First-principles data

DFT-r2SCAN gives Mn3Pd5Sn2 (R-3m) a volume of the conventional unit cell (hexagonal axes) of 963.6 Å³ and a number of formula units Z of 6. r2SCAN+U predicts that LiVO3 (C2/m) has a volume of the conventional unit cell of 607.6 Å³, a number of formula units Z of 8 and a volume per atom of 15.19 Å³. DFT-r2SCAN predicts that hexagonal Hf2Pt3Sc3 (P6_3/mcm) has a volume of the conventional unit cell (16 atoms) of 312.6 Å³. r2SCAN+rVV10 gives monoclinic NbSe4Zr (P2/m) a volume of the conventional unit cell (Z = 1) of 142.2 Å³ and a volume per atom of 23.70 Å³. DFT (LDA) gives Sn (P6/mmm) a volume of the conventional unit cell (1 atom) of 26.60 Å³. DFT-PBEsol predicts that Ga2SbBi (R3m) has a volume of the conventional unit cell (hexagonal axes, 12 atoms) of 361.0 Å³. GFN1-xTB (tight binding) predicts that tetragonal Co4IrSi10 (I4/mmm) has a volume of the conventional unit cell (Z = 2) of 426.5 Å³. EAM (force field) gives monoclinic Mo2TaW (P2/m) a volume of the conventional unit cell of 64.90 Å³, a number of atoms in the cell of 4 and a volume per atom of 16.23 Å³. vdW-DF2 predicts that cubic OsTe2 (Pa-3) has a volume of the conventional unit cell (Z = 4) of 301.9 Å³ and a volume per atom of 25.16 Å³. DFT-r2SCAN predicts that orthorhombic LaRu2Sb2 (Fmmm) has a volume of the conventional unit cell (20 atoms) of 440.7 Å³. DFT-r2SCAN gives HfMo2N3 (P-6m2) a volume of the conventional unit cell (Z = 2) of 127.3 Å³. DFT-r2SCAN predicts that hexagonal PtSc6Se2 (P-62m) has a volume of the conventional unit cell of 181.8 Å³, a number of formula units Z of 1 and a volume per atom of 20.20 Å³. DFT-PBEsol predicts that monoclinic AlCuTi2 (P2_1/m) has a volume of the conventional unit cell of 119.1 Å³, a number of formula units Z of 2 and a volume per atom of 14.88 Å³. r2SCAN+rVV10 gives orthorhombic F3Rb (Cmcm) a volume of the conventional unit cell (Z = 4) of 258.9 Å³. DFT-PBEsol gives tetragonal Bi4Cd3ZnZr4 (I4mm) a volume of the conventional unit cell of 572.2 Å³ and a number of formula units Z of 2. DFT-PBE gives CdSe (Fm-3m) a volume of the conventional unit cell of 188.2 Å³ and a number of formula units Z of 4. Tersoff (force field) predicts that β-tridymite O2Si has a volume of the conventional unit cell (Z = 4) of 218.8 Å³. DFT-PBEsol predicts that trigonal Ba3Ga3O14Si2V (P321) has a volume of the conventional unit cell (23 atoms) of 314.4 Å³. optB88-vdW predicts that Pd2Au (Cmcm) has a volume of the conventional unit cell of 195.3 Å³, a number of formula units Z of 4 and a volume per atom of 16.27 Å³. DFT-r2SCAN gives tetragonal CuKS2Zn (I-4m2) a volume of the conventional unit cell of 199.5 Å³ and a number of atoms in the cell of 10. r2SCAN+U gives orthorhombic Ba2Co4O7 (Imm2) a volume of the conventional unit cell (26 atoms) of 402.2 Å³. DFT-r2SCAN predicts that hexagonal PV (P-6m2) has a volume of the conventional unit cell of 26.50 Å³ and a number of atoms in the cell of 2. BLYP gives cubic B6Ce (Pm-3m) a volume of the conventional unit cell (7 atoms) of 71.75 Å³. DFT-r2SCAN gives tetragonal MgPd3Y2 (P4/mmm) a volume of the conventional unit cell of 117.8 Å³ and a number of formula units Z of 1.